Q: What does r2SCAN shifted to the HSE06 gap give for RbAl(SO4)2 (space group C2/m)?
A: The direct-transition absorption onset at α = 1 × 10⁴ cm⁻¹ is 9.09 eV, the calculated excess of the optical onset over the energy gap is 1.37 eV, the direct-transition absorption onset at α = 10 × 10⁴ cm⁻¹ is 9.76 eV, the direct-transition absorption coefficient α(589 nm) is 0.00 per μm and the ideal PCE at 0.5 μm absorber thickness (direct transitions only) is 0.0 %.

Q: What does r2SCAN+SOC give for holes in Ag2ZnGeSe4 (space group I-4) (remark: The undoped crystal's own electrons and holes change the coefficient by 10 μV/K or more up to 10¹⁹ per cm³ at 900 K, and the second set's often at heavier doping and lower temperature too. Those values, of which some even have their sign reversed, hang on the gap, and on giving electrons and holes the same relaxation time. r2SCAN usually makes a gap too narrow. HSE06 gives these bands a gap of 1.23 eV)?
A: The max. power factor/τ (T = 300 K) is 12 ×10¹⁰ W/(m K² s), the max. power factor/τ (T = 600 K) is 32 ×10¹⁰ W/(m K² s) and the max. power factor/τ (T = 900 K) is 46 ×10¹⁰ W/(m K² s).

In the lab, Yb on GaAs shows a Schottky barrier for electrons of 0.67 eV (film, 1e+16 carriers per cm³, MOCVD-grown GaAs, metal deposited in UHV, I-V).
Q: What does r2SCAN with HSE06 band edges give for an Yb/GaAs(001) Schottky junction (remark: this method failed a lab check: a barrier's change between two contacts on one III–V crystal; this method failed a lab check: a barrier's change between two nitrides or other such compounds on Si or Ge)?
A: The Schottky barrier Φ_n is 0.04 eV and the Schottky barrier Φ_p is 1.18 eV.

Task: estimate the r2SCAN result for orthorhombic Cu3Ba2O5 (space group Cmmm).
Answer: m*_h,a 0.34 mₑ and b-axis hole effective mass 0.83 mₑ

Q: What does AMSET without the carriers' screening of phonons (r2SCAN's bands fitted to HSE06's, with spin-orbit coupling) give for Ag2InAlSe4 (space group I-4) (temperature: 600, bands: hse06, carriers: holes, doping: 19)?
A: The μ_h (AMSET, 600 K) is 8 cm2/V·s, the AMSET hole mobility along the second-best axis at 600 K is 7 cm2/V·s, the relative contribution of polar optical phonons to hole scattering in the pure crystal at 600 K is 88 %, the intrinsic hole–polar-phonon scattering rate at 600 K is 185.6 per ps, the AMSET-calculated mobility at 600 K for a hole concentration of 10¹⁹ cm⁻³ is 6 cm2/V·s and the hole conductivity σ_p from AMSET (10¹⁹ holes/cm³, 600 K) is 10 S/cm.

Q: What does r2SCAN+rVV10 give for triclinic PtHfS4 (space group P1)?
A: The CBM effective mass is 0.78 mₑ.

When TaKO3 (perovskite, Pm-3m) is measured, the band gap is 3.5 eV.
Q: What does MN15 give for tetragonal TaKO3 (space group P4mm)?
A: The calculated band gap E_g is 5.25 eV.

Task: estimate the r2SCAN+rVV10 result for Cu6TaNbTe8 (space group P-4m2) (at 300 K).
Answer: median phonon MFP for thermal transport 93 nm, v_median of heat-carrying phonons 1.6 km/s and median τ of heat-carrying phonons 51 ps